Computed values

CuAsO4 [C2/m, #12], evaluated at temperature T = 600 K
functional: r²SCAN+rVV10
median v_g (heat carriers, lowest-κ direction): 1.2 km s⁻¹
τ_median of heat carriers along the axis of smallest κ: 6.3 ps

AgMgCrF6 [P-31c, #163], evaluated at temperature T = 300 K
functional: r²SCAN+U
median v_g (heat carriers, lowest-κ direction): 1.4 km s⁻¹
τ_median of heat carriers along the axis of smallest κ: 4.7 ps

Cu2ZrTeSeS [C2/m, #12], evaluated at temperature T = 300 K
functional: DFT (r2SCAN)
median v_g (heat carriers, lowest-κ direction): 1.1 km s⁻¹
τ_median of heat carriers along the axis of smallest κ: 31 ps

RbPt(SO4)2 [P-1, #2], evaluated at temperature T = 300 K
functional: DFT (r2SCAN)
median v_g (heat carriers, lowest-κ direction): 1.0 km s⁻¹
τ_median of heat carriers along the axis of smallest κ: 5.7 ps

SrMnSeO6 [P312, #149], evaluated at temperature T = 600 K
functional: r²SCAN+U
median group velocity v_g of the heat carriers in the direction of maximum thermal conductivity: 2.4 km s⁻¹
median heat-carrier lifetime in the most thermally conductive direction: 4.4 ps

TlV3O6(SeO3)2 [P6_3, #173], evaluated at temperature T = 600 K
functional: r²SCAN+rVV10
median v_g (heat carriers, lowest-κ direction): 1.0 km s⁻¹
τ_median of heat carriers along the axis of smallest κ: 1.2 ps

benitoite-type TlGe3TaO9, evaluated at temperature T = 300 K
functional: DFT (r2SCAN)
median group velocity of heat-carrying phonons: 1.6 km s⁻¹

SrHfTe3 [C2/m, #12], evaluated at temperature T = 300 K
functional: r²SCAN+rVV10
median group velocity v_g of the heat carriers in the direction of maximum thermal conductivity: 1.2 km s⁻¹
median heat-carrier lifetime in the most thermally conductive direction: 15 ps